Simulation summary

compound, space group, functional, remark, result
KScF₄, Amm2, DFT (r2SCAN), -, unit cell volume (12 atoms) 207.8 Å³
BaScInTe4, I-4, r2SCAN+rVV10, -, unit cell volume 532.6 Å³; number of formula units Z 2
NiRhAl, P3m1, DFT (PBE), -, unit-cell volume 39.38 Å³; number of atoms in the cell 3
bct Sn, I4/mmm, DFT (r2SCAN), -, unit cell volume 54.14 Å³; number of atoms in the cell 2
YCuSn₂, P4/nmm, DFT (r2SCAN), -, cell volume V (Z = 2) 179.4 Å³
Mn₃FePt₄, P4/mmm, rVV10, not the ground state, volume of the unit cell 120.7 Å³; number of formula units Z 1; volume per atom 15.08 Å³
LuCoAl, P3m1, DFT (r2SCAN), -, conventional cell volume (Z = 4) 200.6 Å³
AgGaSSe, I212121, DFT (r2SCAN), -, unit-cell volume 369.4 Å³; number of formula units Z 4
Cu3Au-type PdCu₃, -, MS2, -, unit cell volume 48.80 Å³; number of formula units Z 1; volume per atom 12.20 Å³
BaAu₂SnSe₄, I222, DFT (PBEsol), -, unit cell volume 449.8 Å³; number of formula units Z 2; volume per atom 28.11 Å³
rhombohedral perovskite KNbO₃, -, DFT (r2SCAN), -, "unit cell volume (hexagonal axes, Z = 3) 195.2 Å³"
Hg₂MgZn₃S₆, Cm, hybrid DFT (HSE06), -, volume of the unit cell 536.1 Å³; number of atoms in the cell 24; volume per atom 22.34 Å³
Tb₃ScS₆, Ia-3, DFT (r2SCAN), -, cell volume V 1975 Å³; number of formula units Z 8
Mg₃ZnO₄, Amm2, PW91, -, unit-cell volume 206.1 Å³; number of formula units Z 2; volume per atom 12.88 Å³
RuIrSi₄, P4/mmm, DFT (PBE), -, unit cell volume (6 atoms) 92.49 Å³
Pb₂Ge₃Si₃, Pm, AM05, -, unit cell volume 205.6 Å³; number of atoms in the cell 8; volume per atom 25.71 Å³
Ca2AuIn3, Cm, r2SCAN+SOC, -, volume of the conventional unit cell 304.7 Å³; number of atoms in the cell 12
InAl₄PSb₄, R3m, DFT-LDA, -, unit cell volume (hexagonal axes) 828.3 Å³; number of formula units Z 3; volume per atom 27.61 Å³
Ta4NiSi, P4/mcc, DFT (PBE), -, volume of the unit cell (Z = 2) 192.0 Å³
V₅SiBi₂, I4/mcm, DFT (PBE), -, conventional cell volume 522.2 Å³; number of atoms in the cell 32; volume per atom 16.32 Å³
HfTiSi2C4, P3m1, DFT (PBE), -, volume of the unit cell 100.2 Å³; number of formula units Z 1; volume per atom 12.53 Å³
RbB₃O₅, P2₁2₁2₁, DFT (r2SCAN), -, unit cell volume 449.6 Å³; number of atoms in the cell 36; volume per atom 12.49 Å³
VCoPt14, P4/mmm, DFT (r2SCAN), -, unit cell volume (16 atoms) 239.2 Å³; volume per atom 14.95 Å³
SiH3Br, Pmn21, PET-MAD-S 1.6+D3(BJ) (machine-learned potential), -, cell volume V (Z = 2) 190.5 Å³